Calculated properties

formula, space group, method, result
TaNbC2, R-3m, DFT-PBE, unit-cell volume (hexagonal axes) 134.8 Å³; number of formula units Z 3
monoclinic Ga3Al3N5As, No. 8, DFT-PBE, unit-cell volume (24 atoms) 308.2 Å³; volume per atom 12.84 Å³
monoclinic MgAl2Se2S2, No. 5, DFT-PBEsol, unit-cell volume 322.9 Å³; number of atoms in the cell 14
orthorhombic Th5Pt2In4, No. 55, DFT-r2SCAN, unit-cell volume 588.1 Å³; number of atoms in the cell 22
orthorhombic CsC, No. 71, DFT-HSE06, unit-cell volume 285.0 Å³; number of atoms in the cell 8
orthorhombic LaYNi4Si4, No. 65, r2SCAN+rVV10, unit-cell volume (Z = 2) 308.1 Å³; volume per atom 15.40 Å³
tetragonal Sr2ZnMoO6, No. 87, r2SCAN+rVV10, unit-cell volume 245.8 Å³; number of formula units Z 2
vacancy-ordered double perovskite Rb2TiCl6, -, DFT-r2SCAN, unit-cell volume 1002 Å³; number of atoms in the cell 36
tetragonal Ti3MoRu2, No. 123, DFT-PBEsol, unit-cell volume (6 atoms) 87.11 Å³
tetragonal Na2Mg2AsSb, No. 99, DFT-PBEsol, unit-cell volume 149.1 Å³; number of atoms in the cell 6
Cu6Hf2ZrAs6, P-31m, PET-OMAD-S (machine-learned potential), unit-cell volume 249.1 Å³; number of atoms in the cell 15
trigonal Si2GeC, No. 156, DFT (LDA), unit-cell volume 58.76 Å³; number of formula units Z 1
Mg2NiAg, Fm-3m, DFT-r2SCAN, unit-cell volume (Z = 4) 253.6 Å³; volume per atom 15.85 Å³
tetragonal WCo8, No. 139, MACE-MPA-0 (machine-learned potential), unit-cell volume 202.2 Å³; number of formula units Z 2; volume per atom 11.23 Å³
Ga2Al3Sb5, Cm, DFT-r2SCAN, unit-cell volume 585.7 Å³; number of formula units Z 2; volume per atom 29.29 Å³
rhombohedral ScInO3, No. 148, MACE-MPA-0 (machine-learned potential), unit-cell volume (hexagonal axes) 379.0 Å³; number of atoms in the cell 30